Calculations on TaW2Mo (space group #44) with EAM (force field) yield a conventional cell volume (8 atoms) of 130.4 Å³.